Simulation summary

Mg$_{4}$La$_{3}$Sr (Cmmm); r²SCAN+SOC (remark: doubtful: it includes the strain energy of another functional's geometry); total-energy difference E − E(ordered P4/mmm): -5.367 meV per atom